Computed values

At the DFT (PBEsol) level, Sr3Pt (space group P6322) shows a unit cell volume (8 atoms) of 323.3 Å³.

According to DFT (PBE), Hf2ZrGeO8 (space group Pmm2) has a unit cell volume of 134.3 Å³ and a number of atoms in the cell of 12.

According to BEEF-vdW, PtRh (space group R-3m) has a unit cell volume (hexagonal axes) of 90.61 Å³, a number of atoms in the cell of 6 and a volume per atom of 15.10 Å³.

According to DFT (r2SCAN), Y3Te2S2 (space group C2/m) has a unit cell volume (Z = 2) of 418.9 Å³ and a volume per atom of 29.92 Å³.

At the DFT (r2SCAN) level, CdCr2Se4 (cadmium chromium selenide) (space group P63mc) shows a unit cell volume (28 atoms) of 621.6 Å³.

According to DFT (PBE), Lu2In2Hf3O12 (space group P1) has a unit cell volume of 240.7 Å³ and a number of formula units Z of 1.

At the WC level, InCoSb (space group F-43m) shows a unit cell volume of 229.3 Å³ and a number of atoms in the cell of 12.

According to DFT (r2SCAN), Th3O4Se2 (space group I4/mmm) has a unit cell volume (18 atoms) of 318.4 Å³.